{"formula": "TaAs", "sg": "#109", "case": "single yttrium impurity atom", "xc": "r2SCAN meta-GGA", "remark": "it replaces Ta; with a chemical potential of -0.93 eV for the replaced atom", "heat of solution ΔH_sol from the pure element [eV]": -1.04}
{"formula": "CuAlTeS", "sg": "#24", "case": "p-type conduction", "xc": "r2SCAN + spin-orbit coupling", "remark": "The undoped crystal's own electrons and holes change the coefficient by 10 μV/K or more up to 10¹⁸ per cm³ at 900 K, and the second set's often at heavier doping and lower temperature too. Those values hang on the gap, and on giving electrons and holes the same relaxation time. r2SCAN usually makes a gap too narrow. HSE06 gives these bands a gap of 1.65 eV", "Seebeck coefficient α for a doping density of 1e+18/cm³ at 600 K [μV/K]": 713, "Seebeck coefficient α for a doping density of 1e+19/cm³ at 600 K [μV/K]": 516, "Seebeck coefficient α for a doping density of 1e+20/cm³ at 600 K [μV/K]": 331, "Seebeck coefficient α for a doping density of 1e+21/cm³ at 600 K [μV/K]": 167}
{"formula": "RuTa₂O₇F", "sg": "#65", "xc": "r2SCAN shifted to the HSE06 gap", "refractive index along the a axis at 589 nm": 2.33, "refractive index at 589 nm for light polarized along b": 2.42, "index of refraction for c-polarized light (589 nm)": 4.16}
{"formula": "Ba₂CaSb₂", "sg": "#14", "xc": "r2SCAN+rVV10", "modulus of elasticity in shear [GPa]": 11.8, "Young's modulus (Y) [GPa]": 31.1, "Poisson ratio": 0.32, "crystal density [g cm⁻³]": 4.49, "bulk modulus B [GPa]": 28.6, "universal anisotropy index A^U": 0.43}
{"formula": "La₆Zn₅Ge", "sg": "#65", "xc": "r2SCAN meta-GGA", "enthalpy of formation [eV atom⁻¹]": -0.42}
{"formula": "SnTiTe₄", "sg": "#10", "xc": "PBEsol+DMFT", "largest long-lived d-shell local moment in the paramagnetic state [μ_B]": 0.092, "max. d-shell μ_inst [μ_B]": 1.527, "quasiparticle mass enhancement factor m*/mb": 1.052}
{"formula": "bixbyite Ga₂O₃", "xc": "r2SCAN meta-GGA", "bulk modulus [GPa]": 213, "observed": "Ga2O3 (β, C2/m): bulk modulus 185 GPa (single crystal)"}
{"formula": "La₂Pd₃ZnAl₄", "sg": "#115", "xc": "r2SCAN meta-GGA", "La 5d projected DOS at the Fermi level (states/eV per La atom)": 1.26, "La 4f projected DOS at the Fermi level (states/eV per La atom)": 0.10, "Pd 4d projected DOS at the Fermi level (states/eV per Pd atom)": 0.25, "Zn 3d projected DOS at the Fermi level (states/eV per Zn atom)": 0.019, "Al 3p projected DOS at the Fermi level (states/eV per Al atom)": 0.84}
{"formula": "CdPaI2F6", "sg": "Cmmm", "xc": "r2SCAN+rVV10", "N(EF) [per eV per atom]": 0.055}
{"formula": "cubic MgIn₂S₄(100)/orthorhombic SrBi₂Ta₂O₉(100)", "xc": "r2SCAN+rVV10", "shortest interfacial contact distance [Å]": 1.93, "interface dipole potential [eV]": 0.51}
{"formula": "Li2PdSi", "sg": "F-43m", "case": "(110) surface", "xc": "r2SCAN meta-GGA", "WF [eV]": 3.82}
{"formula": "Hf₂ZnGa", "sg": "#38", "xc": "PET-OMat-S (machine-learned potential)", "frequency of the lowest Γ-point optical mode (negative values denote imaginary frequencies) [1/cm]": 91.55}
{"formula": "C₈H₃ClN₄S₄", "sg": "#14", "xc": "r2SCAN+rVV10", "distance to the convex hull [meV atom⁻¹]": 458, "cohesive energy [eV atom⁻¹]": 4.79, "crystal density [g cm⁻³]": 1.93}
{"formula": "V on 4H-SiC(0001)", "xc": "r2SCAN meta-GGA", "interfacial energy γ [J/m^2]": 0.94}
{"formula": "AcScSeO6", "sg": "P312", "xc": "SevenNet-0+D3(BJ) (machine-learned potential)", "bulk modulus [GPa]": 105}
{"formula": "BeCdSn₂P₄", "sg": "#82", "case": "conduction-band electrons", "xc": "HSE06 + spin-orbit coupling", "Seebeck coefficient α for a doping density of 1e+18/cm³ at 900 K [μV/K]": -603, "Seebeck coefficient α for a doping density of 1e+19/cm³ at 900 K [μV/K]": -407, "Seebeck coefficient α for a doping density of 1e+20/cm³ at 900 K [μV/K]": -231, "Seebeck coefficient α for a doping density of 1e+21/cm³ at 900 K [μV/K]": -131}
{"formula": "Mg(BF₄)₃", "sg": "#176", "xc": "r2SCAN+rVV10", "remark": "metallic, and in good metals electrons carry most of the heat", "ratio of bulk modulus to shear modulus": 2.08, "compressional wave velocity [km/s]": 3.99, "shear wave velocity [km/s]": 2.16, "Debye velocity [km/s]": 2.41, "θ_Debye [K]": 320, "minimum lattice thermal conductivity [W/m-K]": 0.92}
{"formula": "Zn₂Al₇", "sg": "#162", "xc": "r2SCAN meta-GGA", "N(EF) [per eV per atom]": 0.35}
{"formula": "HgIn₂Te₂Se₂", "sg": "#1", "xc": "r2SCAN+rVV10", "⟨V_Bader⟩(Hg) [Å^3]": 28.0, "⟨V_Bader⟩(In) [Å^3]": 22.8, "⟨V_Bader⟩(Te) [Å^3]": 40.4, "⟨V_Bader⟩(Se) [Å^3]": 34.3}
{"formula": "pyrite-type RuS₂", "sg": "#205", "case": "external pressure of 3 GPa", "xc": "PET-OMAD-S (machine-learned potential)", "bulk modulus [GPa]": 191}
{"formula": "TaSe₂H", "sg": "#160", "xc": "DFT-LDA", "electron effective mass m* [m_0]": 0.50}
{"formula": "Sr₇ZnSn₈O₂₄", "sg": "#115", "xc": "r2SCANh", "calculated band-gap energy [eV]": 3.32}
{"formula": "film of MgLa on AlN(000-1)", "xc": "r2SCAN meta-GGA", "interfacial energy γ [J/m^2]": 1.29}
{"formula": "ZnTeO₄", "sg": "#30", "xc": "r2SCAN meta-GGA", "electron DOS mass mde [m_0]": 0.28, "300 K effective density of conduction-band states NC [per cm³]": 3.8e+18, "energy of the next conduction band above the lowest one [eV]": 3.70, "hole eff. mass [m_0]": 1.6, "hole DOS effective mass [m_0]": 3.5, "NV (300 K) [per cm³]": 1.7e+20}
{"formula": "Sr3In2Al2", "sg": "C2/m", "xc": "r2SCAN meta-GGA", "⟨V_Bader⟩(Sr) [Å^3]": 22.9, "⟨V_Bader⟩(In) [Å^3]": 48.0, "⟨V_Bader⟩(Al) [Å^3]": 31.1}
{"formula": "MnPt₃O₈", "sg": "#166", "case": "free-standing 2D crystal, 1L", "xc": "GAM", "remark": "not the ground state", "net magnetic moment μ [μB/atom]": 0.25}
{"formula": "Mg4Si2O7(OH)2·H2O", "sg": "Cm", "case": "(20-1) surface", "xc": "r2SCAN+rVV10", "E_surf [J/m^2]": 0.99}
{"formula": "epsilon-Au₃In", "case": "-2% uniaxial strain parallel to [001]", "xc": "r2SCAN meta-GGA", "frequency of the lowest Γ-point optical mode (negative values denote imaginary frequencies) [1/cm]": 45.06}
{"formula": "V5MnRu4", "sg": "P4/mmm", "xc": "r2SCAN + spin-orbit coupling", "E_MAE [meV per magnetic atom]": -0.017, "magnetization due to electron spin [T]": 0.23}
{"formula": "ScInF4", "sg": "C2/c", "case": "In vacancy", "xc": "r2SCAN with HSE06 band edges", "E(0/-) - E_VBM [eV]": 1.15, "E_CBM - E(0/-) [eV]": 2.52}
{"formula": "BaMgGa₂Al", "sg": "#119", "xc": "r2SCAN meta-GGA", "Im ε_inter at ħω = 3 eV": 16, "Im ε_inter at ħω = 5 eV": 5.3}
{"formula": "Mg₁₉Zn₈N₁₈", "sg": "#139", "xc": "r2SCAN with the gap of HSE06, with independent particles", "film k at 193 nm": 1.16, "thin-film refractive index (n) at λ = 193 nm": 2.20}